HSE06 hybrid DFT run on Sc3InS6 (R3, no. 146) finished: computed band gap = 2.40 eV
SCAN run on Lu2Zr2Se7 (Fd-3m, no. 227) finished: computed band gap = 0.35 eV
HSE06 hybrid DFT run on Ra2US6 (P4_2/nmc, no. 137) finished: computed band gap = 2.06 eV
HSE06@PBE run on Mo4SeTe7 (Pm, no. 6) finished: computed band gap = 1.11 eV
r2SCAN+U run on Ni3Au6O14 (R-3, no. 148), no spin finished: computed band gap = 0.08 eV
HSE06 hybrid DFT run on Ba2AcIrO6 (C2/m, no. 12) finished: computed band gap = 1.38 eV
evGW0 run on GeSi6C7 (P6_3, no. 173) finished: computed band gap = 3.57 eV
HSE06 hybrid DFT run on K2B4O7 (P-1, no. 2) finished: computed band gap = 6.64 eV
HSE06 hybrid DFT run on ScRuRhSi2 (I-4m2, no. 119) finished: computed band gap = 0.00 eV
HSE06 hybrid DFT run on RbMnVI6 (C2, no. 5) finished: computed band gap = 1.61 eV
HSE06 hybrid DFT run on Ru3Ge (Fm-3m, no. 225), on the lattice of Co3Ge (remark: doubtful) finished: computed band gap = 0.43 eV
DFT (PBEsol) run on Ti4MoN5 (I4/mmm) finished: computed band gap = 0.00 eV
PBEsol-1/2 run on Na7Co2O6 (C2/c, no. 15), on the r2SCAN structure finished: computed band gap = 0.00 eV
HSE06+D3(BJ) run on HfZrSeTe5 (Pm, no. 6) finished: computed band gap = 0.00 eV
HSE06 hybrid DFT run on BaCd2(AsO4)2 (R-3, no. 148) finished: computed band gap = 3.80 eV
HSE06 hybrid DFT run on Y2NBr3 (C2/m, no. 12) finished: computed band gap = 2.83 eV